DFT results

With r²SCAN, we obtain for Hg3Cu7 (C2/m) a unit cell volume (20 atoms) of 288.2 Å³.